compound	symmetry	method	N(E_F) [per eV per atom]
chromium iron silicide CrFeSi	Cmmm	r²SCAN	0.48
Pd-Pt-Ga compound Pd2Pt5Ga	Pbam	r²SCAN	1.01
zirconium titanium silicide Zr3Ti2Si3	P63/mcm	r²SCAN	0.40
LaAl8	I4/mmm	r²SCAN	0.45
Th-Pb compound Th5Pb4	P63/mcm	r²SCAN	0.64
Fe-Pd-Zn compound Fe4Pd15Zn	P4/mmm	r²SCAN	0.61
strontium gold germanide SrAu3Ge3	P21/m	r²SCAN	0.29
strontium palladium indium silicide Sr2Pd6InSi	C2/m	r²SCAN	0.31
yttrium rhodium aluminum germanide Y2RhAl4Ge2	I4/mmm	r²SCAN	0.22
hafnium zirconium copper antimonide Hf3Zr3CuSb2	P-62m	r²SCAN	0.83
YPTe	Pnma	r²SCAN	0.025
Mg-Nb-Rh compound MgNb2Rh2	P4/mbm	r²SCAN	0.68